Calculated properties

Within r²SCAN+U+rVV10, BiCuNi2O6 [P-1] is found to have a ρ of 7.84 g/cm³ and an energy relative to competing phases of 77 meV atom⁻¹.
Within r2SCAN, hexagonal CoMg15 [P-6m2] is found to have a ρ of 2.04 g/cm³.
cubic Mg15PbTe16 [I-43m] was studied in r2SCAN, where its ρ equals 3.93 g/cm³, its energy relative to competing phases equals 24 meV atom⁻¹ and its cohesive energy equals 3.03 eV atom⁻¹.
Hf6Rh7Al16 [Fm-3m] was studied in r2SCAN, where its ρ equals 8.10 g/cm³, its energy relative to competing phases equals -30 meV atom⁻¹, its cohesive energy equals 5.47 eV atom⁻¹ and its Fermi-level density of states equals 0.55 per eV per atom.
Within r²SCAN+rVV10, Ge17Sb50Se33 glass (remark: a learned potential made the glass) is found to have a mass density of 5.499 g/cm³, a modulus of elasticity of 27.028 GPa, an average number of nearest neighbors per atom of 2.900, a bond length averaged over all bonds of 2.686 Å and a formation energy per atom of -0.027 eV atom⁻¹.
Within PBEsol, trigonal In2Pd2Co [P3m1] is found to have a ρ of 9.606 g/cm³, a mean NN distance of 2.607 Å, a lattice parameter a of 4.314 Å, a c-axis lattice parameter of 5.379 Å and a mean first-shell distance ⟨R⟩ for the Pd site of 2.760 Å.
Within r²SCAN+rVV10, orthorhombic La3B2N4 [Immm] is found to have a ρ of 6.46 g/cm³, an energy relative to competing phases of -19 meV atom⁻¹, a cohesive energy of 6.52 eV atom⁻¹ and a Fermi-level density of states of 0.12 per eV per atom. Measurements on it find a density of 6.43 g/cm³ (orthorhombic, single crystal, calculated from X-ray cell, X-ray diffraction).
amorphous Ge30Se48Te22 was studied in r²SCAN+rVV10 (remark: a learned potential made the glass), where its mass density equals 4.60 g/cm³.
Al4AsP3 [Pmm2] was studied in HSE06, where its ρ equals 2.714 g/cm³, its mean NN distance equals 2.381 Å, its lattice parameter a equals 3.909 Å, its lattice parameter b equals 7.819 Å, its c-axis lattice parameter equals 5.521 Å and its average of the 4 shortest interatomic distances from the P site equals 2.378 Å.
amorphous Ta51Si34Hf15 oxide was studied in r²SCAN+rVV10 (remark: a learned potential made the glass), where its mass density equals 5.90 g/cm³.
hexagonal Fe3Sc2Si [P63/mmc] was studied in PBEsol, where its ρ equals 5.84 g/cm³, its energy relative to competing phases equals -34 meV atom⁻¹ and its Fermi-level density of states equals 0.51 per eV per atom.
Sc5GeTe5 [C2/m] was studied in r²SCAN+rVV10, where its ρ equals 5.39 g/cm³, its energy relative to competing phases equals 17 meV atom⁻¹, its cohesive energy equals 4.78 eV atom⁻¹ and its Fermi-level density of states equals 0.27 per eV per atom.
Within r2SCAN, rhombohedral Ga4NAs2P [R3m] is found to have a ρ of 5.126 g/cm³, a mean NN distance of 2.238 Å, a lattice parameter a of 3.786 Å, a c-axis lattice parameter of 37.09 Å and a mean first-shell distance ⟨R⟩ for the Ga site of 2.308 Å.
rhombohedral MoAg2Br6 [R-3] was studied in r²SCAN+rVV10, where its ρ equals 5.50 g/cm³, its energy relative to competing phases equals 4 meV atom⁻¹, its cohesive energy equals 2.90 eV atom⁻¹ and its Fermi-level density of states equals 0.45 per eV per atom.
Within r²SCAN+rVV10, Ge41Se59 glass (remark: a learned potential made the glass) is found to have a mass density of 4.482 g/cm³, a modulus of elasticity of 21.218 GPa, an average number of nearest neighbors per atom of 2.790, a bond length averaged over all bonds of 2.423 Å and a formation energy per atom of -0.171 eV atom⁻¹.
orthorhombic GeV3OS4 [Pbam] was studied in r²SCAN+rVV10, where its ρ equals 4.17 g/cm³, its energy relative to competing phases equals 219 meV atom⁻¹, its cohesive energy equals 4.92 eV atom⁻¹ and its Fermi-level density of states equals 0.19 per eV per atom.
Within r2SCAN, orthorhombic Al2InN3 [Cmc21] is found to have a ρ of 4.92 g/cm³, an energy relative to competing phases of 8 meV atom⁻¹ and a cohesive energy of 5.10 eV atom⁻¹.
Within r²SCAN+rVV10, Si0.94Zr0.06OxNy glass (N/(N+O) = 0.93) (remark: a learned potential made the glass) is found to have a mass density of 3.24 g/cm³.
Within r2SCAN, trigonal Co3Fe2P [P-3m1] is found to have a ρ of 7.93 g/cm³, a cohesive energy of 4.69 eV atom⁻¹ and a Fermi-level density of states of 0.522 per eV per atom.
orthorhombic Pb11Ga2Y5 [Cmmm] (without spin polarization) was studied in r2SCAN, where its ρ equals 9.61 g/cm³, its cohesive energy equals 3.57 eV atom⁻¹ and its Fermi-level density of states equals 0.494 per eV per atom.
Ge36Sn5Te59 glass was studied in r²SCAN+rVV10 (remark: a learned potential made the glass), where its mass density equals 5.540 g/cm³, its modulus of elasticity equals 24.828 GPa, its average number of nearest neighbors per atom equals 2.828, its bond length averaged over all bonds equals 2.737 Å and its formation energy per atom equals 0.026 eV atom⁻¹.
monoclinic CoLaSr2O5 [C2] was studied in r²SCAN+U, where its ρ equals 5.82 g/cm³ and its energy relative to competing phases equals 25 meV atom⁻¹.
orthorhombic AlGa2Fe3Si3 [Cmcm] (without spin polarization) was studied in r2SCAN, where its ρ equals 6.15 g/cm³, its cohesive energy equals 4.31 eV atom⁻¹ and its Fermi-level density of states equals 0.24 per eV per atom.
CaMgNi4 [F-43m] was studied in r2SCAN, where its ρ equals 5.93 g/cm³, its energy relative to competing phases equals 7 meV atom⁻¹, its cohesive energy equals 3.87 eV atom⁻¹ and its Fermi-level density of states equals 0.71 per eV per atom.